Cs2WBr4F2 (C2/m) by r2SCAN+U+rVV10 shifted to the HSE06 gap => calculated blueshift of the absorption onset from the bandgap 1.08 eV, linear absorption coefficient (direct transitions, 589 nm) 0.00 per μm, ideal solar conversion efficiency of a 0.5 micron thick PV cell without phonon-assisted absorption 5.2 %
K2AgAlAs2 (Ibam) by r2SCAN+rVV10 shifted to the HSE06 gap => na(589 nm) 3.33, b-axis refractive index at 589 nm 3.13, refractive index for 589 nm light polarised parallel to the c-axis 3.34
KCaCrCl6 (P-31c) by r2SCAN + SOC => magnetocrystalline anisotropy energy per unit volume -0.0031 MJ/m³, magnetic anisotropy energy (MAE) -0.0048 meV per magnetic atom, magnetization due to electron spin 0.14 T
Ba2PbB6O12 (R-3) by r2SCAN => average Bader charge of Ba 1.69 e, average Bader charge of Pb 1.49 e, average Bader charge of B 2.41 e, average Bader charge of O -1.61 e
La2Pd3ZnSn4 (C222), Ge substituting for Sn (site 1 of 3), 1 in 12 by HSE06 => density of states within about 0.4 eV of the Fermi energy 0.351 states/eV per atom
Sr6MgAg5 (Immm) by r2SCAN => main component Vzz of the EFG tensor at Mg 0.19 ×10²¹ V/m², EFG asymmetry parameter η at the Mg site 0.40, absolute value of the nuclear quadrupole coupling constant of magnesium 0.914 MHz, frequency of the uppermost Mg NQR line 0.266 MHz
Sn (100) on zircon-type ZrSiO4 (100) by r2SCAN+rVV10 (remark: this method failed a lab check: a work of adhesion's change between two substrates) => work of separation 0.64 J/m2, W_adh (upper limit 2 × metal surface energy) 0.64 J/m2, equilibrium contact angle 86 °
Sr3NiIn3Ge2 (P-62m) by r2SCAN => unscreened free-electron (Drude) plasma energy 2.83 eV, lowest unscreened intraband plasma energy over electric-field directions 2.48 eV, lowest plasmon energy 11.91 eV, −ε′/ε″ (633 nm) 0.05, opaque-surface solar absorptance α_sol 46 %, fraction of daylight transmitted by a 10-nm-thick film 22 %